DFT results

[r2SCAN meta-GGA] Sc5Se6S2(0 0 1) surface (P21, No. 4) (remark: on (001), O next to Sc, H to Se): r2SCAN activation energy for dissociation of adsorbed H2O = 0.78 eV, H2O dissociation TS energy (r2SCAN) = -0.46 eV, dissociative chemisorption energy of H2O with fragments on neighbouring sites at the r²SCAN level = -1.28 eV